Computed values

crystal; symmetry; theory; result
CaIrGaSn; Amm2; DFT-r2SCAN; "stiffness matrix element C11 115 GPa; stiffness matrix element C12 89.1 GPa; stiffness matrix element C13 39.6 GPa; stiffness matrix element C22 162 GPa; stiffness matrix element C23 45.3 GPa; stiffness matrix element C33 94.6 GPa"
triclinic Sr3Ga4O9; P-1; DFT-r2SCAN; "stiffness matrix element C45 2.2 GPa; stiffness matrix element C46 0.8 GPa; stiffness matrix element C56 9.4 GPa"
trigonal YSiBO5; P3121; DFT-r2SCAN; "stiffness matrix element C11 258 GPa; stiffness matrix element C12 143 GPa; stiffness matrix element C13 77.1 GPa; stiffness matrix element C33 317 GPa; stiffness matrix element C44 36.8 GPa; stiffness matrix element C14 -15.7 GPa"
monoclinic Rb2K2RuO4; C2/m; DFT-r2SCAN; stiffness matrix element C46 0.7 GPa
monoclinic PtTe2S6; C2/m; r²SCAN+rVV10; "stiffness matrix element C44 4.1 GPa; stiffness matrix element C55 5.6 GPa; stiffness matrix element C66 6.2 GPa; stiffness matrix element C15 -0.4 GPa; stiffness matrix element C25 2.3 GPa; stiffness matrix element C35 1.8 GPa"
tetragonal ScPd4Au4; I4/mmm; DFT-r2SCAN; "stiffness matrix element C11 244 GPa; stiffness matrix element C12 107 GPa; stiffness matrix element C13 138 GPa; stiffness matrix element C33 198 GPa; stiffness matrix element C44 67.6 GPa; stiffness matrix element C66 35.1 GPa"
Nb2PtSe2S4; C2/m; r²SCAN+rVV10; stiffness matrix element C46 -4.4 GPa
TiPt2Zn3; C2/m; DFT-r2SCAN; "stiffness matrix element C44 85.7 GPa; stiffness matrix element C55 50.7 GPa; stiffness matrix element C66 70.6 GPa; stiffness matrix element C15 -12.9 GPa; stiffness matrix element C25 9.5 GPa; stiffness matrix element C35 18.8 GPa"
monoclinic SnAs3Te6; P21/m; r²SCAN+rVV10; "stiffness matrix element C11 29.5 GPa; stiffness matrix element C12 24.2 GPa; stiffness matrix element C13 15.1 GPa; stiffness matrix element C22 69.6 GPa; stiffness matrix element C23 16.5 GPa; stiffness matrix element C33 28.6 GPa"
orthorhombic Y4Ni3Ag; Pmm2; DFT-r2SCAN; "stiffness matrix element C44 31.6 GPa; stiffness matrix element C55 24.9 GPa; stiffness matrix element C66 29.1 GPa"
C10H7F3O3; P-1; r²SCAN+rVV10; "stiffness matrix element C24 2.9 GPa; stiffness matrix element C25 -0.8 GPa; stiffness matrix element C26 -1.9 GPa; stiffness matrix element C34 4.0 GPa; stiffness matrix element C35 5.7 GPa; stiffness matrix element C36 0.9 GPa"
cubic PtHg4; Im-3m; DFT-r2SCAN; "stiffness matrix element C11 103 GPa; stiffness matrix element C12 63.2 GPa; stiffness matrix element C44 52.1 GPa"
trigonal Cs3ScV2O8; P-3m1; DFT-r2SCAN; "stiffness matrix element C11 129 GPa; stiffness matrix element C12 48.0 GPa; stiffness matrix element C13 34.8 GPa; stiffness matrix element C33 65.9 GPa; stiffness matrix element C44 16.4 GPa; stiffness matrix element C14 -10.4 GPa"
tetragonal MoNiPt2; I4/mmm; DFT-r2SCAN; "stiffness matrix element C11 367 GPa; stiffness matrix element C12 245 GPa; stiffness matrix element C13 216 GPa; stiffness matrix element C33 412 GPa; stiffness matrix element C44 156 GPa; stiffness matrix element C66 196 GPa"
Ca3CoNb2O9; P21/c; r²SCAN+U; "stiffness matrix element C44 68.7 GPa; stiffness matrix element C55 76.0 GPa; stiffness matrix element C66 75.1 GPa; stiffness matrix element C15 6.0 GPa; stiffness matrix element C25 4.9 GPa; stiffness matrix element C35 -1.7 GPa"
orthorhombic BaMg2Cu; Cmcm; DFT-r2SCAN; "stiffness matrix element C11 49.1 GPa; stiffness matrix element C12 20.9 GPa; stiffness matrix element C13 27.2 GPa; stiffness matrix element C22 29.2 GPa; stiffness matrix element C23 15.9 GPa; stiffness matrix element C33 55.5 GPa"